compound	space group	functional	result
Zn4VTi	P4/mmm	MACE-MPA-0 (machine-learned potential)	unit-cell volume (Z = 1) 86.22 Å³
TiBr3	P-1	DFT (PBE)	cell volume 262.4 Å³; number of atoms in the cell 8
trigonal Ge2Sb2Te5	-	HSE06+D3	conventional cell volume 263.8 Å³; number of atoms in the cell 9
Ta2GaAu2Se4	P3m1	r2SCAN+rVV10	conventional cell volume 187.4 Å³; number of formula units Z 1
Pd9AlMn2	P-3m1	hybrid DFT (HSE06)	cell volume V (Z = 1) 179.1 Å³
InScN2	I41/amd	DFT (PBEsol)	cell volume 190.8 Å³; number of atoms in the cell 16
LaGa	Cmcm	DFT (r2SCAN)	conventional cell volume 406.3 Å³; number of formula units Z 8; volume per atom 25.39 Å³
ZrCe2O6	P-3m1	DFT (PBE)	unit cell volume (Z = 1) 115.0 Å³; volume per atom 12.78 Å³